First-principles data

[r2SCAN with HSE06 band edges] Ag2BeGeS4 in I-4, vacancy on the sulfur sublattice: E(0/2+) - E_VBM = 0.46 eV, E_CBM - E(0/2+) = 2.20 eV
[HSE] LaInS3 in Pnma, vacancy on the lanthanum sublattice: E(3-/-) - E_VBM = 1.14 eV, E_CBM - E(3-/-) = 0.65 eV